First-principles data

When Zr4Fe2N (Fd-3m) is calculated with r²SCAN, the solar absorptance of a flat surface is 43 %, the visible light transmission (VLT) at 200 nm film thickness is 0.00 %, the plasmonic quality factor −ε1/ε2 at 555 nm is 0.08 and the R at 555 nm is 54 %.